Calculated properties

[MACE-MPA-0 (machine-learned potential)] NbTiVN3 [No. 107]: volume of the conventional unit cell (Z = 2) = 117.8 Å³
[r2SCAN+rVV10] CsMn2SnAs3 [Pmm2]: unit cell volume = 187.2 Å³, number of atoms in the cell = 7
[r2SCANh] SnMgCa [No. 216]: unit cell volume (Z = 4) = 363.0 Å³
[r²SCAN] AlNbO4 (aluminum niobate) [No. 60]: unit cell volume (24 atoms) = 240.7 Å³, volume per atom = 10.03 Å³
[r²SCAN] Sc2Se [Pnma]: unit cell volume (Z = 4) = 245.8 Å³
[SevenNet-0 (machine-learned potential)] Nb2CoIr3 [R-3m]: volume of the conventional unit cell (hexagonal axes, Z = 3) = 271.9 Å³
[PBEsol+D3(BJ)] Ca2TeSe [No. 123]: unit-cell volume = 109.2 Å³, number of formula units Z = 1
[MACE-MPA-0 (machine-learned potential)] CoCrRuSi [No. 216]: cell volume V = 195.0 Å³, number of atoms in the cell = 16, volume per atom = 12.18 Å³
[PET-OMat-S (machine-learned potential)] FeVO4 (iron vanadate) [No. 63]: unit-cell volume (Z = 4) = 298.7 Å³
[PET-MAD-S 1.6 (machine-learned potential)] Ir5GaAl4 [P4/mmm]: conventional cell volume = 135.5 Å³, number of formula units Z = 1
[r2SCAN+rVV10] NaH3SSe [No. 12]: unit cell volume = 549.8 Å³, number of atoms in the cell = 24
[r2SCAN+rVV10] Ba2P2S6 [P-3m1]: unit cell volume = 240.6 Å³, number of formula units Z = 1
[HSE06+D3] Hf2S3Se [No. 6]: cell volume = 281.8 Å³, number of formula units Z = 2, volume per atom = 23.48 Å³
[PBEsol] Cd4Cu4As3P [I4mm]: unit cell volume = 410.0 Å³, number of atoms in the cell = 24
[r²SCAN] YFeRhGe2 [P4/nmm]: unit cell volume (Z = 2) = 171.6 Å³, volume per atom = 17.16 Å³
[r2SCAN+rVV10] Ag3Co3Sb4 [No. 12]: unit-cell volume (140 atoms) = 2484 Å³, volume per atom = 17.74 Å³